[r²SCAN with HSE06 band edges] Hg2P2O7·2H2O [P-1], In at the Hg position, site 2i at 0.26 0.64 0.26 (remark: further charges may be stable): donor level (+/0) above Ev = 3.06 eV, donor level (+/0) below Ec = 0.71 eV
[DFT-r2SCAN] NaCr3Se3 [P6_3/m]: unsigned quadrupole coupling constant (QCC) of Cr = 9.64 MHz, highest Cr NQR frequency = 5.48 MHz, Se-site Vzz = -6.11 ×10²¹ V/m², (Vxx − Vyy)/Vzz at the Se site = 0.30
[DFT-r2SCAN] Y5Nb2O12 [C2/m]: conduction-band effective mass along b = 0.94 mₑ, electron m* (∥ c) = 6.6 mₑ
[DFT-r2SCAN] α-Na2PtO3: average Bader charge of Na = 0.87 e, average Bader charge of Pt = 1.50 e, average Bader charge of O = -1.08 e
[PBEsol+D3] AuGaTe2 [I-42d]: ΔHf = 0.0 eV/atom
[r²SCAN + spin-orbit coupling] CoNi9Zn2 [P4/mmm]: MAE/V = 0.35 MJ/m³, magnetocrystalline energy = 0.028 meV per magnetic atom, magnetic hardness parameter κ = 1.03, upper limit of the energy product = 81 kJ/m³, spin magnetization = 0.64 T
[r²SCAN+rVV10 with HSE06 band edges] Ba5P2O2 [Ima2], vacancy on the P sublattice (remark: further charges may be stable): zero-phonon line (ZPL) for hole capture at q = +1 = 0.95 eV, E_rel (h⁺ capture at q = +1) = 0.36 eV, avg. phonon energy (h⁺ capture at q = +1) = 25 meV, lower bound on the Huang–Rhys factor S for hole capture in charge state +1 = 14.7, classical activation barrier to radiationless hole capture at a centre of charge +1 = 0.24 eV, emission maximum assuming radiative hole capture by a center of charge +1 = 0.59 eV
[DFT-r2SCAN] TaNbSb4 [Cm] (remark: metallic, and in good metals electrons carry most of the heat): B/G = 1.39, longitudinal sound velocity vL = 4.74 km s⁻¹, transverse wave speed cT = 2.88 km s⁻¹, Debye velocity = 3.18 km s⁻¹, Debye temperature TD = 334 K, glass limit of κ_lat = 0.73 W/mK
[DFT-r2SCAN] Ba4InNbO8 [Cmmm]: rms displacement of Nb along the a axis at 298 K = 0.058 Å, b-axis RMS displacement of Nb at 298 K = 0.069 Å, 298 K rms displacement ⟨u_c²⟩^(1/2) of niobium atoms = 0.058 Å, rms displacement of O along the a axis at 298 K = 0.104 Å, b-axis RMS displacement of O at 298 K = 0.095 Å, 298 K rms displacement ⟨u_c²⟩^(1/2) of oxygen atoms = 0.106 Å
[r²SCAN + spin-orbit coupling] Au2Bi [Fd-3m], conduction electrons (remark: The undoped crystal's own electrons and holes change the coefficient by 10 μV/K or more up to 10²¹ per cm³ at 300 K, up to 10²¹ at 600 K and up to 10²¹ at 900 K, and the second set's often at heavier doping and lower temperature too. Those values hang on the overlap, and on giving electrons and holes the same relaxation time. r2SCAN can close a real gap): maximum power factor divided by relaxation time at room temperature = 0.059 ×10¹⁰ W/(m K² s), maximum power factor divided by relaxation time at 600 K = 0.45 ×10¹⁰ W/(m K² s), maximum power factor divided by relaxation time at 900 K = 1.8 ×10¹⁰ W/(m K² s)
[DFT-r2SCAN] ScHf2Ti3N6 [C2/m]: electronic density of states at the Fermi level N(EF) = 0.36 per eV per atom
[DFT-r2SCAN] Ti4WIr3 [I4/mmm]: average Bader charge of Ti = 1.48 e, average Bader charge of W = -0.76 e, average Bader charge of Ir = -1.72 e
[DFT-r2SCAN] Sm2ZrS5 [Pnma]: DOS effective mass md* of the conduction band = 0.71 mₑ, CB effective density of states at room temperature = 1.5e+19 per cm³, gap to the next-higher conduction band = 0.41 eV, effective mass of holes = 0.67 mₑ, effective hole mass for density of states calculations = 0.64 mₑ, effective density of states in the valence band at room temperature = 1.3e+19 per cm³
[r²SCAN+D3(BJ)] BeCdO2 [P-4m2]: lowest zone-center optical phonon frequency (negative if imaginary) = 165.8 1/cm, mean high-frequency relative permittivity = 4.457, n∞ (orientational average) = 2.111
[r²SCAN+U] CaMg30FeO32 [P4/mmm]: mean atomic volume = 9 Å³/atom
[DFT (LDA)] In2ZrCl6 [R-3]: computed electronic band gap = 2.5 eV
[PET-OMAD-S (machine-learned potential)] TiV2Ru [F-43m], (110) surface, 4.2 Å film: surface energy γ = 2.4 J m-2
[DFT-r2SCAN] (100) YRuO3 surface [Pnma], terminated by 2 O, with Y beneath: computed surface gap = 0.31 eV
[r²SCAN with the coupling to phonons] NdZn2Ga2 [I4/mmm]: Sommerfeld constant γ from r2SCAN = 3.85 mJ/(mol K²)
[r²SCAN+rVV10 with HSE06 band edges] Mg4TeSe2S [P-4m2], Al on Mg's site, site 2g at 0 0.5 0.15, in the growth that favours it most (remark: further charges may be stable): formation energy E_f of the defect with charge +1 for a Fermi level at the top of the valence band = -1.39 eV, formation energy E_f of the defect with charge -1 for a Fermi level at the top of the valence band = 4.04 eV
[DFT-r2SCAN] Ca2Ni4Ge3P [P-4m2]: interband ε2 at 3 eV = 7.2, interband ε2 at 5 eV = 8.6
[DFT-HSE06] monoclinic HfO2 [P21/c], N on O's site next to Nb on Hf's site (remark: the host may rearrange around N_O–Nb_Hf(+4)): transition level (5+/4+) above Ev = 0.90 eV, transition level (5+/4+) below Ec = 4.79 eV, transition level (4+/3+) above Ev = 1.22 eV, transition level (4+/3+) below Ec = 4.46 eV
[r²SCAN + spin-orbit coupling] Zr3Co2 [C2/m]: spin magnetization = 0.06 T
[r²SCAN + spin-orbit coupling] K5NaF6 [C2/m]: spin splitting ΔEVB = 0.00 meV, valence-band spin-splitting constant = 0.00 eV Å, spin splitting ΔCB = 0.00 meV, conduction-band spin-splitting coefficient α = 0.00 eV Å
[DFT-r2SCAN] NbCo [Cmcm] (remark: The state that began with all its spins parallel has lost its moments, and lies 30 meV per spin above this order in r2SCAN, which is far less than parallel spins do in the model. So its spins don't follow the model, and none of these values can be relied on): Néel temperature TN = 279 K, T_ord (mean field) = 353 K, bandwidth of the spin-wave dispersion = 376 meV, max. magnon speed = 130 km s⁻¹, slowest spin-wave velocity vsw = 72 km s⁻¹
[DFT-r2SCAN] gadolinium calcium oxoborate (Ca4GdO(BO3)3) [Cm]: ΔHf = -3.2 eV/atom
[PBEsol+SOC] CeCuOTe [P4/nmm]: mean density of states in a window of roughly ±0.2 eV centred on EF = 1.508 states/eV per atom, largest atomic spin magnetic moment = 0.849 μ_B, largest orbital moment magnitude on any atom = 0.843 μ_B
[r²SCAN with HSE06 band edges] NaLiB2N2H10 [P-1], O at the N position, site 2i at 0.49 0.22 0.12, in equilibrium with the phases into which the crystal would decompose: formation energy for EF in the middle of the band gap = 2.52 eV
[r²SCAN+rVV10] KAg2SbBr6 [R3]: effective hole mass parallel to the ab plane = 1.6 mₑ, hole eff. mass (c direction) = 1.1 mₑ
[DFT-r2SCAN] Nb14RhGa [Cmmm]: occupation n_4d per Nb atom = 4.2, normalized first moment of the occupied Nb 4d projected density of states about EF = -1.81 eV, occupation n_4d per Rh atom = 8.1, normalized first moment of the occupied Rh 4d projected density of states about EF = -3.27 eV, occupation n_4s per Ga atom = 1.1, normalized first moment of the occupied Ga 4s projected density of states about EF = -7.12 eV
[DFT-PBEsol] CaZnP [C2/m], +3% uniaxial strain along [010]: computed min. direct gap = 0.751 eV
[DFT-r2SCAN] K2Mo3As4O20 [C2/c]: average Bader charge of K = 0.91 e, average Bader charge of Mo = 2.81 e, average Bader charge of As = 2.85 e, average Bader charge of O = -1.08 e